With HSE06 hybrid DFT, we obtain for CdAl2GeP4 in I-4 a computed direct band gap of 1.96 eV.

With HSE06 hybrid DFT, we obtain for KRuV2O8 (potassium ruthenium vanadium oxide) in C2/m a computed direct band gap of 2.25 eV.